DFT results

## BaLaH5 [C2/c]
HSE06 results
unit cell volume: 453.4 Å³
number of atoms in the cell: 28

## Ta3Si4 [I4/mmm]
r2SCAN results
unit cell volume: 211.7 Å³
number of atoms in the cell: 14

## Zn12GaAl3Sb8Te10 [P2_12_12]
r2SCAN+rVV10 results
unit cell volume: 1981 Å³
number of formula units Z: 2

## Ag2SnSTeSe [Cc]
optPBE-vdW results
unit cell volume (Z = 4): 708.9 Å³
volume per atom: 29.54 Å³